First-principles data

Q: What does PBEsol give for face-centered cubic iridium (P = 2.5 GPa)?
A: The unit-cell edge length a is 3.822 Å, the density ρ is 22.87 g/cc, the mean NN distance is 2.703 Å, the shortest Ir nearest-neighbour distance is 2.703 Å, the longest Ir bond length in the first coordination shell is 2.703 Å and the dilatation ΔV/V is -0.633 %.
As measured, Ir (cubic, Fm-3m) at ambient pressure has a = 3.839 Å. As measured, Ir (fcc, Fm-3m) at ambient pressure has a density of 22.42 g/cm³ (293 K).

Q: What does PBEsol give for Al3CoTaTi (No. 38) (biaxially strained by +0.75% in the (010) plane)?
A: The cell volume per atom is 14.7 Å³/atom.